La$_7$Rh$_3$ (P6$_3$mc) by DFT (r2SCAN) → shear modulus μ 12.5 GPa, tensile modulus 34.2 GPa, lateral contraction ratio ν 0.37, mass density 7.24 g/cm3, B 45.4 GPa, universal elastic anisotropy (A$_U$) 0.30
ordered Li$_2$Te$_{0.5}$Se$_{0.5}$S$_2$ (C2/m) by hybrid DFT (HSE06) → lowest zone-centre optic mode frequency (negative when imaginary) -175.9 cm^-1
KLiBa$_2$Ag$_2$Po$_3$Te$_3$ (Pmmn), no spin by r2SCAN+rVV10 → E$_f$ -1.06 eV/atom
Zr$_3$CN$_2$ (P$\bar{3}$m1) by DFT (r2SCAN) → Zr–N nearest-neighbor distance 2.29 Å, Zr–C nearest-neighbor distance 2.31 Å
LuPS4 (P21/c) by r2SCAN + spin-orbit coupling → spin splitting ΔE$_{VB}$ 0.00 meV, α (VB spin splitting) 0.00 eV Å, SOC-induced conduction-band spin splitting 0.00 meV, conduction-band spin-splitting coefficient α 0.00 eV Å
SrFeO$_2$Cl (C2/m) by r2SCAN+U → Fe–O nearest-neighbor distance 1.89 Å, Sr–O nearest-neighbor distance 2.41 Å, Sr–Cl nearest-neighbor distance 3.00 Å
NaCu2AcF8 (I422) by DFT (r2SCAN) → distance to the convex hull 32 meV per atom, cohesive energy 4.54 eV/atom, mass density 5.26 g/cm3, ΔE$_f$ with SOC -2.916 eV/atom
CaCu$_3$O$_4$ (Pm$\bar{3}$n) by DFT (r2SCAN) → asymptotic Curie temperature -262 K
Hf$_9$GaGe$_4$ (I4/mcm), oxygen in an interstitial position by DFT (r2SCAN) → binding energy of a single interstitial O atom 5.07 eV, effective volume of one added oxygen atom 6.8 Å3, net cell magnetic moment change ΔM for one added O atom 0.00 μB
TiTa5Ge3 (R3), -0.8% biaxial strain in the (0001) plane by DFT (r2SCAN) → perpendicular strain ε$_⊥$ along the (0001) normal 0.870 %
B3 BeSe, beryllium 1s core state by hybrid DFT (HSE06) → binding energy relative to the valence band maximum 111.74 eV
AgBiPdS$_3$ (P2$_1$2$_1$2$_1$) by DFT (r2SCAN) → mean Bader charge on silver atoms 0.44 e, mean Bader charge on bismuth atoms 1.27 e, mean Bader charge on palladium atoms 0.32 e, mean Bader charge on sulfur atoms -0.68 e